Task: estimate the HSE06 fit to orders, Monte Carlo result for monoclinic SrLaFeMoO₆ in P2₁/m (couplings: orders-hse06, transition: Néel, kelvin: 300) (remark: classical, and 637 K with the quantum factor).
Answer: antiferromagnetic ordering temperature T_N by HSE06 total-energy mapping 370 K

Q: What does HSE06 fit to orders, Monte Carlo give for MnO in Pca21 (transition: Néel)?
A: The antiferromagnetic ordering temperature T_N by HSE06 total-energy mapping is 195 K.
As measured, MnO (Fm-3m) has a Néel temperature of 120 K (approximate value).

Q: What does HSE06 fit to orders, Monte Carlo give for monoclinic Li₆Mn₂ON₂S in Pc (transition: Néel)?
A: The antiferromagnetic ordering temperature T_N by HSE06 total-energy mapping is 771 K.